Computed values

Q: What does PBEsol+DMFT give for Ta<sub>2</sub>WVSe<sub>8</sub> (space group P3m1, #156)?
A: The γ is 30.42 mJ/(mol K²).

Task: estimate the PBEsol+DMFT result for TaNb<sub>2</sub>Au<sub>6</sub> (space group R-3m, #166) (at 2 GPa).
Answer: γ 6.714 mJ/(mol K²)

Q: What does PBEsol+DMFT give for MgAu<sub>2</sub>CoC (space group P4/mmm, #123) (keeping the MgRh<sub>2</sub>CoC lattice)?
A: The γ is 12.550 mJ/(mol K²).

Q: What does PBEsol+DMFT give for ZrTiCSe (space group P-6m2, #187)?
A: The γ is 2.452 mJ/(mol K²).

Q: What does PBEsol+DMFT give for Ir<sub>2</sub>NiGa (space group P4/mmm, #123)?
A: The γ is 8.444 mJ/(mol K²).

Task: estimate the PBEsol+DMFT result for Pd<sub>2</sub>Ni<sub>2</sub>Zn<sub>3</sub>(001) (space group R-3m, #166) (d<sub>slab</sub> = 12.0 Å).
Answer: γ 12.397 mJ/(mol K²)

Q: What does PBEsol+DMFT give for CrB<sub>4</sub> (space group Immm, #71)?
A: The γ is 1.305 mJ/(mol K²).

Q: What does PBEsol+DMFT give for Mo<sub>3</sub>MnSn<sub>2</sub>C<sub>2</sub> (space group P3m1, #156)?
A: The γ is 19.440 mJ/(mol K²).